Calculations on PoSe2 (P-3m1) (temperature: 600, bands: hse06, carriers: electrons, doping: 19) with strained cells' stresses (r2SCAN+rVV10) yield a longitudinal modulus M passed to AMSET of 53 GPa.
With r2SCAN meta-GGA, we obtain for SmTiO3Cl (C2/m) (remark: 4f levels left out) a calculated band gap of 3.8 eV.
With r2SCAN+rVV10, we obtain for Rb2Au2ZrSe4 (C222) an energy above the convex hull of 46 meV/atom, an energy of cohesion of 3.94 eV per atom, a calculated density of 6.28 g cm⁻³ and a formation energy per atom including spin-orbit coupling of -1.038 eV per atom.
With r2SCAN+rVV10, we obtain for a (10-11) slab of Sr5Bi3 intermetallic (P63/mcm) (top layer Sr, then Bi) a WF of 2.8 eV.
Calculations on CaCoPoO5 (C2/c) with r2SCAN+U yield a Néel temperature of 42 K, a magnetic ordering temperature in the mean-field approximation of 55 K, a Weiss temperature θ_W of -29 K, a total magnon bandwidth W_mag of 12 meV, a highest magnon speed of 4.7 km s⁻¹ and a slowest spin-wave velocity v_sw of 2.9 km s⁻¹.
With r2SCAN meta-GGA, we obtain for a neutral Rh vacancy in RhZn13 intermetallic (C2/m) (Rh-rich) an E_f of 2.6 eV.
Calculations on a (101) slab of AgHg2AlSe4 (silver mercury aluminum selenide) (I-42m) with r2SCAN+rVV10 (remark: perhaps lowered by a distortion) yield a surface formation energy of 0.3 J/m2.
With r2SCAN meta-GGA, we obtain for a random alloy of V0.75Nb0.25Pt2 (Immm) a mean abs. μ_spin in V spheres of 1.07 Bohr magnetons.
Calculations on Ba2OsO3N (Immm) with r2SCAN meta-GGA (remark: the magnetic order is undecided) yield a net magnetization of 0.0 μ_B/atom.
Calculations on Sr2CuCoSi2 (strontium copper cobalt silicide) (P-4m2) with GGA-PBEsol yield a lowest optical phonon frequency at Γ (imaginary shown as negative) of 88.41 1/cm.
With DFT-LDA, we obtain for Mg2ZnSnSe4 (magnesium zinc tin selenide) (Pmm2) an average DOS within approximately ±0.2 eV of the Fermi level of 0.140 states/eV per atom.
Calculations on a Te atom occupying a Sb lattice site (5-fold site) in a sheet of AuSb2S2 (1 in 8) with HSE06 hybrid DFT (remark: doubtful) yield a WF of 4.5 eV.